First-principles data

hexagonal LaRuP in P63/mmc by SevenNet-0 (machine-learned potential) → enthalpy of formation -0.93 eV per atom
orthorhombic Fe2IrCu in Cmmm by r²SCAN → magnetic moment per atom 0.00 Bohr magnetons per atom
orthorhombic CaGa2S4 in Cccm by r²SCAN → average second-order on-site IFC of Ca atoms 48 N/m, average second-order on-site IFC of Ga atoms 191 N/m, average second-order on-site IFC of S atoms 138 N/m
orthorhombic ScInTe3 in Cmc21 by r2SCAN+D3(BJ) → lattice constant a 4.282 Å, unit-cell parameter b 21.84 Å, lattice parameter c 7.062 Å, mass density 5.458 g/cm^3, mean nearest-neighbor separation 2.804 Å
amorphous Si55P23Al22 oxide by r2SCAN+rVV10 (remark: a learned potential made the glass) → ρ 2.27 g/cm^3
chalcopyrite BeGeP2 by HSE → theoretical min. direct gap 1.92 eV, theoretical band gap including spin-orbit coupling 1.58 eV
K3NpO4 in P2/c by r²SCAN → highest lattice vibrational frequency 626 cm-1, mean phonon frequency 240 cm-1, equivalent Debye temperature for the first phonon frequency moment 460 K, maximum phonon gap 0 cm-1, E_ZPE 44.6 meV per atom, specific isochoric heat capacity cv at T = 298 K 0.416 J/(g K)
orthorhombic Zr4BN in Imma by r²SCAN → single-crystal elastic constant C44 99.9 GPa, single-crystal elastic constant C55 92.9 GPa, single-crystal elastic constant C66 35.5 GPa
cubic Fr2MoBr6 in Fm-3m by r2SCAN+U+rVV10 → energy above the ground-state hull 1 meV per atom, mass density 5.40 g/cm^3, spin-orbit-corrected formation energy per atom -1.355 eV per atom
trigonal ZnMnF6 in P-31c by r2SCAN+U → energy above the ground-state hull 8 meV per atom, mass density 4.27 g/cm^3
rhombohedral Ba2SrH3O3Br3 in R3, +1% [11-20] uniaxial strain by r²SCAN → lowest zone-centre optic mode frequency (negative when imaginary) 42.23 cm-1, average ε∞ 3.026, directionally averaged long-wavelength refractive index 1.740
La2MgSnO6 in P21/c by r²SCAN → enthalpy of formation -3.08 eV per atom
rhombohedral CaLa2Ni3Pt6 in R-3m by r²SCAN → d(log moment)/d(log volume) 1.90, B 153 GPa
tetragonal LuVRu4Sn2 in P4/mmm by r²SCAN → mass density 11.30 g/cm^3, ΔE vs. competing phases -48 meV per atom, cohesive energy 5.52 eV per atom, DOS at EF 0.07 per eV per atom
Cr (110) on a La2SiO5 (100) substrate by r2SCAN+rVV10 with HSE06 band edges → n-type Schottky barrier height 2.07 eV
triclinic CH4O7P2Pu in P-1 by r2SCAN+rVV10 → electron DOS effective mass 22 m_0, effective density of states in the conduction band at 300 K 2.5e+21 cm⁻³, energy separation to the next conduction band of the same spin 0.00 eV, spin splitting between the conduction band edges 0.92 eV, effective mass of holes 17 m_0, effective hole mass for density of states calculations 8.5 m_0